Fe2Pd3 in Cmcm; DFT (r2SCAN); maximum local moment m_max 3.42 μ_B; spontaneous magnetization 1.24 T; magnitude of the spin polarization at the Fermi level 49 %; energy change from FM to the most stable non-FM ordering 42 meV per magnetic atom
InGaMoO6 in #150; DFT (r2SCAN); D_calc 6.19 g/cc; ΔE vs. competing phases 66 meV/atom; cohesive energy per atom 5.05 eV atom⁻¹